{"formula": "Mn7Pt9", "sg": "I4/mmm", "xc": "r²SCAN+DMFT at 600 K with a fixed double counting", "sensitivity of the electrical resistivity to a factor-of-ten decrease in the assumed scattering rate [%]": 23, "DMFT power factor in the paramagnetic state at 600 K [μW/(cm K²)]": 3.5, "paramagnetic-state electron thermal conductivity at 600 K from dynamical mean-field theory [W/(m·K)]": 15.4}
{"formula": "D019 Fe3Ge", "case": "j: 1.4, double counting: fixed, bands: r2scan, kelvin: 600", "xc": "r²SCAN+DMFT at 600 K with J = 1.4 eV and a fixed double counting", "sensitivity of the electrical resistivity to a factor-of-ten decrease in the assumed scattering rate [%]": 1, "DMFT power factor in the paramagnetic state at 600 K [μW/(cm K²)]": 0.2, "paramagnetic-state electron thermal conductivity at 600 K from dynamical mean-field theory [W/(m·K)]": 8.2}